antifluorite K<sub>2</sub>O; r2SCAN; shear modulus G: 14.8 GPa; E: 39 GPa
CuNi<sub>2</sub>ScTe<sub>8</sub> (space group P-3m1); r2SCAN+rVV10; shear modulus G: 23 GPa; E: 61 GPa